DFT results

When orthorhombic YCoAl (Pnma) is calculated with DFT-r2SCAN, the energy above the hull (EAH) is 5 meV/atom, the E_coh is 4.53 eV per atom, the DOS at the Fermi level is 0.69 per eV per atom, the band value of the electronic specific heat coefficient is 4.86 mJ/(mol K²) and the ρ is 5.26 g/cc.
We ran DFT-r2SCAN on NiPdPt2 (P4/mmm) and found that its energy above the hull (EAH) is 0.0 meV/atom, its E_coh is 5.15 eV per atom, its DOS at the Fermi level is 0.70 per eV per atom, its band value of the electronic specific heat coefficient is 6.60 mJ/(mol K²), its ρ is 16.32 g/cc and its formation energy per atom including spin-orbit coupling is -0.111 eV per atom.